First-principles data

formula & space group & case & method & defect formation energy of the +1 charge state for E$_F$ at the valence band edge [eV] & defect formation energy of the 0 charge state for E$_F$ at the valence band edge [eV] & defect formation energy of the -1 charge state for E$_F$ at the valence band edge [eV] & defect formation energy of the -2 charge state for E$_F$ at the valence band edge [eV] & defect formation energy of the -3 charge state for E$_F$ at the valence band edge [eV] \\
\hline
tetragonal Al1 In2 Sb3 & I$\bar{4}$m2, No. 119 & O$_{Sb}$, site 4f at 0 0.5 0.58, in the growth that favours it most & r2SCAN+rVV10 with HSE06 band edges & 3.04 & 3.51 & 3.58 & 4.71 & 5.60 \\